r²SCAN+rVV10 run on Pm-3m RuAl(111) on P63/mmc Nb2GaC(0001) finished: interfacial work of separation = 5.25 J m-2, shortest interfacial contact distance = 2.30 angstrom, Φ(RuAl) − Φ(Nb2GaC) = -0.401 eV
r²SCAN+U run on MnTaO4 (P2/c) finished: CBM effective mass = 1.70 mₑ
r2SCAN meta-GGA run on Hf2MoAu (P4/mmm) finished: Mo NQCC (absolute value) = 6.07 MHz, highest pure quadrupole resonance frequency of molybdenum = 1.82 MHz
r2SCAN meta-GGA run on MgRhF6 (P312) finished: maximum spin moment within an atomic sphere = 0.57 μB